When tetragonal Ag1 Al1 Mg2 Te4 (I-42m, tetragonal) (bands: r2scan, direction: fastest, kelvin: 300, field: 20, length: 50) is calculated with Monte Carlo on r2SCAN's valleys, the mean velocity of electrons over their first 50 nm at 20 kV/cm is 0.85 10⁷ cm/s and the electron mobility along the field by Monte Carlo is 680 cm²/(V s).